Simulation summary

[DFT (r2SCAN)] HfNb5 [Cmmm]: lightness in the CIE L*a*b* color space = 77, colour parameter a* = 4, CIELAB b* = 0.00, chroma in the CIE L*a*b* colour space = 4
[BEEF-vdW] TaNbCSe2 [C2/m]: volume = 19 Å^3/atom
[hybrid DFT (HSE06)] NV6 [P-31m]: lowest q = 0 optical phonon frequency ν_opt (minus sign if imaginary) = -225.3 cm⁻¹
[r²SCAN + SOC] MgHgSn2As4 [I-4] (remark: The undoped crystal's own electrons and holes change the coefficient by 10 μV/K or more up to 10¹⁸ per cm³ at 300 K, up to 10¹⁹ at 600 K and up to 10²⁰ at 900 K, and the second set's often at heavier doping and lower temperature too. Those values, of which some even have their sign reversed, hang on the gap, and on giving electrons and holes the same relaxation time. r2SCAN usually makes a gap too narrow. HSE06 gives these bands a gap of 0.41 eV): thermopower S (undoped, T = 300 K) = -148 μV/K, thermopower S (undoped, T = 600 K) = -97 μV/K, thermopower S (undoped, T = 900 K) = -77 μV/K
[DFT (r2SCAN)] LiN4Ti3 [Cmmm]: nearest-neighbour Ti–N distance = 2.05 Å, nearest-neighbour Li–N distance = 2.10 Å
[DFT-PBEsol] Cd3S3SnTe [R3m], cell parameters taken from Cd3ZnS3Te: computed smallest direct gap = 1.014 eV
[DFT (r2SCAN)] KInS2 [R-3m]: compression modulus = 50 GPa
[r²SCAN + SOC] C4H2F2N2O3 [P2_12_12_1]: valence-band spin-splitting energy = 0.00 meV, spin splitting of the conduction band = 0.00 meV
[DFT (r2SCAN)] GdO2(11-1) slab [C2/m], O termination above O and Gd: computed surface bandgap E_g = 3.63 eV
[r²SCAN+rVV10] inverse perovskite Ba3OPb [Pm-3m]: total magnetic moment per atom = 0.0 μB/atom
[DFT-PBEsol] ordered Ni2Ge0.5Si0.5 [P4/mmm]: computed E_g = 0.0 eV
[r²SCAN+rVV10] C10H14O4Pt [P-1] (remark: without LO-TO splitting): highest Γ-point phonon frequency = 3189 cm⁻¹